Within HSE06 with spin–orbit coupling, BaZn₂Sb₂ (space group Pnma, No. 62) is found to have an undoped Seebeck coefficient α at room temperature (scattering rate ∝ DOS) of -13 uV/K, an undoped Seebeck coefficient α at 600 K (scattering rate ∝ DOS) of -47 uV/K and an undoped Seebeck coefficient α at 900 K (scattering rate ∝ DOS) of -54 uV/K.
Pt₂NiGe (space group Fmmm, No. 69) was studied in r²SCAN with spin–orbit coupling (remark: The undoped crystal's own electrons and holes change the coefficient by 10 μV/K or more up to 10²¹ per cm³ at 300 K, up to 10²¹ at 600 K and up to 10²¹ at 900 K, and the second set's often at heavier doping and lower temperature too. Those values, of which some even have their sign reversed, hang on the overlap, and on giving electrons and holes the same relaxation time. HSE06 gives these bands no gap), where its intrinsic σ/τ at room temperature equals 41 ×10¹⁸ per Ω m s, its intrinsic σ/τ at 600 K equals 51 ×10¹⁸ per Ω m s and its intrinsic σ/τ at 900 K equals 64 ×10¹⁸ per Ω m s.
Within r²SCAN+rVV10, BiTeS (space group C2/m) is found to have a PDOS(EF) of bismuth 6s orbitals per eV per atom of Bi of 0.003, a PDOS(EF) of bismuth 6p orbitals per eV per atom of Bi of 0.010, a PDOS(EF) of tellurium 5s orbitals per eV per atom of Te of 0.011, a PDOS(EF) of tellurium 5p orbitals per eV per atom of Te of 0.094 and a PDOS(EF) of sulfur 3p orbitals per eV per atom of S of 0.014.
Within DFT-r2SCAN, CeGdOs₂P₂O₂ (space group P4mm, No. 99) is found to have a formation energy from the elements of -2.05 eV per atom.
Within DFT-r2SCAN, Sm₃Ru₂Ge₄ (space group C2/m, No. 12) is found to have a plasma frequency ωp of 2.70 eV, an rms band velocity at the Fermi level of 3.71 ×10⁵ m/s, a ρ0λ product of 26.4 ×10⁻¹⁶ Ω m², a minimum plasma frequency of 1.88 eV, a Drude plasma energy (maximum over directions) of 3.09 eV and a ρ × λ (best axis) of 20.8 ×10⁻¹⁶ Ω m².
Within DFT-r2SCAN, LaPt3Cu2 (space group P6/mmm) is found to have a CIE L* of 82, a CIELAB red-green coordinate a* of -1, a CIELAB yellow-blue coordinate b* of 4 and a chroma (C*ab) of 4.
Within r²SCAN+SOC, La₄FeCuCo₂Ge₈ (space group Cm, No. 8) is found to have an electronic density of states near the Fermi level (within about 0.4 eV) of 0.510 states/eV per atom.
A V_W center in 2H-tungsten ditelluride (Δμ at the growth limit of lowest defect ΔHf) was studied in r²SCAN+rVV10 with HSE06 band edges, where its formation energy (charge +2, Fermi level at VBM) equals 2.16 eV, its formation energy (charge +1, Fermi level at VBM) equals 2.27 eV, its formation energy (charge 0, Fermi level at VBM) equals 2.60 eV, its formation energy (charge -1, Fermi level at VBM) equals 3.34 eV, its formation energy (charge -2, Fermi level at VBM) equals 4.38 eV and its formation energy (charge -3, Fermi level at VBM) equals 5.63 eV.
Pd₁₆Se₇ (space group I4̄3m, No. 217) was studied in DFT-r2SCAN, where its ρ equals 9.45 g/cm³, its E_compound − E_competing phases equals 22 meV atom⁻¹, its crystal binding energy relative to isolated atoms equals 3.86 eV per atom and its electronic DOS g(EF) equals 0.69 per eV per atom.
Within r²SCAN+rVV10, a NiSi₂(111) (Fm3̄m)/HfS₂(0001) (P3̄m1) stack is found to have a smallest cross-interface atomic separation of 2.32 Å and an interface dipole Δ of -0.771 eV.
Within DFT-r2SCAN, IrPdAl₄ (space group C2/m, No. 12) is found to have a N(EF) of 0.19 per eV per atom.
An Al_Zr center in zirconium germanate (ZrGeO₄) (space group I4₁/a, No. 88) (Δμ at the growth limit of lowest defect ΔHf) was studied in r²SCAN with HSE06 band edges (remark: further charges may be stable), where its formation energy (charge +3, Fermi level at VBM) equals 0.04 eV, its formation energy (charge +2, Fermi level at VBM) equals 1.24 eV, its formation energy (charge +1, Fermi level at VBM) equals 2.54 eV and its formation energy (charge -1, Fermi level at VBM) equals 4.69 eV.
ordered W₀.₅Mo₀.₅Te₂ (space group Pmma, No. 51) was studied in DFT-r2SCAN, where its ρ equals 8.09 g/cm³, its E_compound − E_competing phases equals 16 meV atom⁻¹ and its crystal binding energy relative to isolated atoms equals 3.98 eV per atom.
Within HSE12s, a (001) slab of CdHfF₆ (with a thickness of about 8 Å) is found to have an E_vac − E_CBM of 3.92 eV.
Within r²SCAN+U, double perovskite Mn₂CrSbO₆ is found to have an electric field gradient (EFG) Vzz at manganese nuclei of -4.03 ×10²¹ V/m², an EFG asymmetry (Mn) of 0.25, a Mn NQCC (absolute value) of 32.1 MHz, a highest nuclear quadrupole resonance frequency of manganese of 9.52 MHz, an electric field gradient (EFG) Vzz at chromium nuclei of 1.82 ×10²¹ V/m² and an EFG asymmetry (Cr) of 0.43.
Within r²SCANh, Na₂AgAuS₂ (space group C2/m, No. 12) is found to have a mean atomic volume of 27.6 Å³ per atom.
3R-ZrCl2 (space group R3m) (at 600 K) was studied in r²SCAN+rVV10, where its phononic part of the thermal conductivity equals 12 W/m·K, its lattice thermal conductivity without isotope scattering equals 13 W/m·K, its lattice thermal conductivity at a crystallite size of 100 nm equals 8.5 W/m·K, its lattice thermal diffusivity (D_lat) equals 6.4 mm²/s, its CV equals 1.89 MJ/(m³ K) and its anharmonic phonon line width in % of frequency (heat-capacity-weighted average) equals 0.93.
Within DFT-r2SCAN, the 99Ru Mössbauer parameters of ZrTi₂Ru₃ (space group P4/mmm, No. 123) is found to have a mean IS (vs. metallic Ru) of 0.00 mm/s.
Within r²SCAN with spin–orbit coupling, hole carriers in magnesium hafnate (MgHfO₃) (space group R3c, No. 161) is found to have a Seebeck coefficient at 600 K and a carrier concentration of 1e+18 cm⁻³ of 852 uV/K, a Seebeck coefficient at 600 K and a carrier concentration of 1e+19 cm⁻³ of 654 uV/K, a Seebeck coefficient at 600 K and a carrier concentration of 1e+20 cm⁻³ of 456 uV/K and a Seebeck coefficient at 600 K and a carrier concentration of 1e+21 cm⁻³ of 263 uV/K.
The V_Zn–V_O complex in zinc oxide (ZnO) was studied in DFT-HSE06, where its pairing energy (Fermi level at the valence band maximum, > 0 is attractive) equals 1.01 eV, its pairing energy (Fermi level in the middle of the gap, > 0 is attractive) equals 2.71 eV, its pairing energy (Fermi level at the conduction band minimum, > 0 is attractive) equals 0.91 eV and its pairing energy (neutral defects, > 0 is attractive) equals 4.14 eV.
Within r²SCAN with the coupling to phonons, NbNiAs₂ (space group Pnma, No. 62) is found to have an electronic heat capacity coefficient calculated with r2SCAN, after any correction for spin-orbit interaction of 4.40 mJ/(mol K²).
Within DFT-r2SCAN, SrHfO3 (space group Pnma) is found to have a maximum polar LO phonon wavenumber of 706 1/cm.
Within DFT-r2SCAN, chalcopyrite BeSiAs2 (space group I-42d) is found to have a centre of the most intense infrared absorption band of 518 1/cm, a band strength A of the most intense IR absorption of 330 km/mol, a total infrared absorption intensity of 878 km/mol and a maximum polar LO phonon wavenumber of 543 1/cm.
Nd3NbO7 (space group Pnma) was studied in DFT-r2SCAN (remark: 4f levels left out), where its pressure derivative of the band gap equals -4.9 meV/GPa, its calculated dE_g/d ln V equals 0.58 eV, its calculated aV (lowest direct gap) equals 0.53 eV and its bulk modulus under hydrostatic loading equals 120 GPa.
Within DFT-PBEsol, CrNi₂Sn (space group Pm3̄m, No. 221) (remark: not the ground state) is found to have an electronic density of states near the Fermi level (within about 0.4 eV) of 0.812 states/eV per atom, a spin polarisation in the vicinity of the Fermi level of 36.02 % and a maximum spin magnetic moment on a single atom of 2.386 μB.
Within r²SCAN with HSE06 band edges, a Pm_Na center in KNa₂BO₃ (space group Pmmn, No. 59) (remark: further charges may be stable) is found to have a number of unpaired spins in the +2 charge state (4f electrons not counted) of 0.00, a number of unpaired spins in the +1 charge state (4f electrons not counted) of 1 and a number of unpaired spins in the 0 charge state (4f electrons not counted) of 0.00.
Within r²SCAN+rVV10, CaGeSe2 (space group Pmn21) (at 300 K) is found to have a single-grain lattice thermal conductivity κl (a axis, 100 nm grain) of 2.0 W/m·K, an intragrain lattice thermal conductivity along b for a grain size of 100 nm of 0.72 W/m·K and a c-axis κph within one 100 nm crystallite of 1.7 W/m·K.
chalcopyrite cadmium tin phosphide (space group I4̄2d, No. 122) was studied in vdW-DF3-opt2, where its P-wave velocity equals 4.56 km/s, its shear wave velocity equals 2.44 km/s and its θD equals 273 K. When it is measured, the Debye temperature is 264 K (chalcopyrite).
shandite-type Pd₃Tl₂S₂(101̄1) surface (outermost layer PdTl, subsurface S) was studied in DFT-r2SCAN, where its work function φ equals 4.15 eV.
Li₂Mn₃GeO₈ (space group C2/m, No. 12) was studied in r²SCAN+U shifted to the HSE06 gap, where its refractive index in the long-wavelength limit equals 2.13, its electronic dielectric constant equals 4.52, its index of refraction n for 589 nm light equals 2.26, its static electronic birefringence equals 0.169, its refractive-index anisotropy at 589 nm equals 0.172 and its direct absorption edge (α = 1 μm⁻¹) equals 2.53 eV.
Within r²SCAN with spin–orbit coupling, Ba₂Mg₃F₁₀ (space group C2/m, No. 12) is found to have a valence-band spin splitting Δv of 0.00 meV, a k-linear spin-splitting coefficient of the valence band of 0.00 eV Å, a conduction-band spin splitting of 0.00 meV and a k-linear conduction-band spin-splitting coefficient of 0.00 eV Å.
Within DFT-r2SCAN, Rh₂CuGa₄ (space group R3̄m, No. 166) is found to have a mean atomic volume of 14.7 Å³ per atom.